First-principles data

| Formula | Space group | Method | Energy relative to the Pmm2 order [meV/atom] |
|---|---|---|---|
| InAl3As4 | Amm2 | r2SCAN | 8.446 |